Dy<sub>2</sub>Ni<sub>9</sub>Ga<sub>8</sub> intermetallic [R-3m] | r2SCAN meta-GGA (remark: 4f moments left out; the magnetic order is undecided) | magnetic moment: 0.90 μB per formula unit
IrSbTe<sub>4</sub> [P2<sub>1</sub>/m] | r²SCAN+rVV10 | total moment μ<sub>tot</sub>: 0.00 μB per formula unit
BaHO<sub>2</sub>Ti [P4/mmm] | r2SCAN meta-GGA | total magnetic moment per formula unit: 0.00 μB
niobium cobalt aluminum antimonide (Nb<sub>2</sub>Co<sub>2</sub>AlSb) [I-42d] | r2SCAN meta-GGA | net moment: 0.00 μB/formula unit